Q: What does PET-MAD-S 1.6 (machine-learned potential) give for AlBNP (space group P3m1, #156)?
A: The direction-averaged lattice contribution to the thermal conductivity at 300 K is 193.8 W/m·K, the 300 K lattice thermal conductivity (LTC) transverse to the c axis is 225.5 W/m·K, the lattice thermal conductivity in the c direction at 300 K is 130.6 W/m·K and the κ_l,avg (300 K, no isotope scattering) is 198.7 W/m·K.